Simulation summary

When GdCo2Ge2 in I4/mmm is calculated with PBEsol+U (remark: not the ground state), the volume is 15.5 Å³ per atom.
We ran DFT (r2SCAN) on rhombohedral O1 Si1 Y1 in R-3m and found that its volume is 17.2 Å³ per atom.